DFT results

Al6 Fe5 Ni1 (Cmmm)
functional: DFT (PBEsol)
longitudinal wave velocity of the polycrystalline aggregate: 7.447 km s⁻¹
transverse elastic wave velocity in the polycrystal: 4.259 km s⁻¹
Debye temperature from elastic wave velocities: 624.4 K

CsNa3Sr4Cl12 (Im-3)
functional: r2SCAN+rVV10
hull distance: 74 meV per atom
E_coh per atom: 3.96 eV/atom
mass per unit volume: 2.68 g/cc

Al7 Na2 P9 Zn2 (Imm2)
functional: r2SCAN+rVV10
total magnetic moment per atom: 0.00 μ_B/atom

F2 H4 N2 Sn1 (C2/m)
functional: r2SCAN+rVV10
calculated minimum direct band gap: 3.82 eV
calculated band gap in the presence of spin-orbit coupling: 3.75 eV

Ni3 Te4 V1 (P-43m)
functional: r2SCAN meta-GGA
450 nm reflectance: 42 %
550 nm reflectance: 36 %
633 nm reflectance: 49 %
650 nm reflectance: 49 %

CaMg2As2(10-11) (P-3m1) on a BiVO4(11-1) (C2/c) substrate, lattice match 2
functional: r2SCAN+rVV10 with HSE06 band edges
valence band offset (CaMg2As2 relative to BiVO4): 2.85 eV
conduction band offset (CaMg2As2 relative to BiVO4): 1.55 eV

a-Si25.7Zr4Ti3.7O66.7
functional: r2SCAN meta-GGA
remark: a learned potential made the glass
static dielectric constant ε0: 5.399

niobium diantimonide (C2/m), holes
functional: r2SCAN + spin-orbit coupling
remark: The undoped crystal's own electrons and holes change the coefficient by 10 μV/K or more up to 10²⁰ per cm³ at 300 K, up to 10²¹ at 600 K and up to 10²¹ at 900 K, and the second set's often at heavier doping and lower temperature too. Those values, of which some even have their sign reversed, hang on the overlap, and on giving electrons and holes the same relaxation time. HSE06 gives these bands no gap
Seebeck coefficient S at T = 600 K and doping concentration 1e+18 cm⁻³: -18 μV K⁻¹
Seebeck coefficient S at T = 600 K and doping concentration 1e+19 cm⁻³: -17 μV K⁻¹
Seebeck coefficient S at T = 600 K and doping concentration 1e+20 cm⁻³: -6 μV K⁻¹
Seebeck coefficient S at T = 600 K and doping concentration 1e+21 cm⁻³: 51 μV K⁻¹

As1 Mg2 Na2 P1 (P4mm)
functional: HSE06 hybrid DFT
calculated bandgap energy: 2.06 eV

InGa6Sb7 (R3m)
functional: PET-OMAD-S (machine-learned potential)
frequency of the lowest Γ-point optical mode (negative values denote imaginary frequencies): 22.90 cm-1
average lattice thermal conductivity at room temperature: 11.47 W/m·K
lattice thermal conductivity perpendicular to the c axis at room temperature: 12.54 W/m·K
c-axis κ_lat at room temperature: 9.328 W/m·K
isotropic average of the lattice thermal conductivity tensor at room temperature in the absence of isotopic disorder: 11.62 W/m·K

As4 Ca1 In2 Sr2 (C2/m), (0 1 0) face, 8.5 Å thick film
functional: HSE06 hybrid DFT
remark: doubtful: it includes the strain energy of another functional's geometry
E_surf: 0.75 J m⁻²

S5 Se1 Sn2 Zr1 (P3m1)
functional: HSE06+D3(BJ)
electron effective mass m*: 0.60 m_e